Within MACE-MPA-0 (machine-learned potential), Mn2Fe5Pt3 (P2/m) is found to have a cell volume V (Z = 1) of 131.8 Å³ and a volume per atom of 13.18 Å³. tetragonal Ag1 F4 Tl1 (I4₁/a, tetragonal) was studied in r2SCAN, where its unit cell volume equals 337.4 Å³ and its number of formula units Z equals 4. orthorhombic C1 Si1 (Pbam, orthorhombic) was studied in PBE, where its conventional cell volume (Z = 8) equals 171.4 Å³. Within r2SCAN, cubic Er4 In1 Rh1 (F4̄3m, cubic) is found to have a unit cell volume of 2433 Å³, a number of formula units Z of 16 and a volume per atom of 25.34 Å³. DyRuSi (Pnma) was studied in r2SCAN, where its volume of the conventional unit cell (Z = 4) equals 212.4 Å³. Within MS2, tetragonal Hf1 N2 Zr1 (P4/mmm, tetragonal) is found to have a unit cell volume of 46.62 Å³, a number of formula units Z of 1 and a volume per atom of 11.66 Å³. Within PBE, monoclinic Al1 B1 Mg3 N4 (P2/m, monoclinic) is found to have a unit cell volume of 216.5 Å³, a number of formula units Z of 2 and a volume per atom of 12.03 Å³. Within r2SCAN, orthorhombic Pd2 Zn1 (Pnma, orthorhombic) is found to have a unit cell volume (12 atoms) of 171.8 Å³ and a volume per atom of 14.32 Å³. arsenopyrite-type RuSbTe (P21/c) was studied in r2SCAN+rVV10, where its conventional cell volume equals 264.6 Å³ and its number of atoms in the cell equals 12. D022 ZrAl₃ was studied in MS-B86bl, where its volume of the conventional unit cell equals 141.4 Å³ and its number of atoms in the cell equals 8. rhombohedral Bi1 Ge1 Te3 (R3̄, rhombohedral) was studied in SCAN+rVV10, where its unit cell volume (hexagonal axes, Z = 6) equals 1007 Å³. Within LDA, triclinic As3 Ga2 In4 P3 (P1, triclinic) is found to have a unit-cell volume (Z = 1) of 291.8 Å³. Within PBEsol, orthorhombic Ag3 Cd2 (Immm, orthorhombic) is found to have a cell volume (10 atoms) of 177.8 Å³. Within r2SCAN, tetragonal Ta3 Ti2 (I4/mmm, tetragonal) is found to have a volume of the conventional unit cell (10 atoms) of 176.0 Å³ and a volume per atom of 17.60 Å³. tetragonal Be1 Hg1 Te4 Zn2 (P4̄2m, tetragonal) was studied in r2SCAN, where its cell volume V (8 atoms) equals 228.4 Å³. Within MACE-MPA-0 (machine-learned potential), orthorhombic Lu1 Nb1 O4 (Cmmm, orthorhombic) is found to have a unit-cell volume of 157.2 Å³ and a number of atoms in the cell of 12.